Computed values

Crystal, Space group, Case, Functional, Directionally averaged tensile surface stress [N/m]
tetragonal SrPd2As2(001), I4/mmm, "outermost layer half a layer of Sr, subsurface As", r2SCAN, 1.0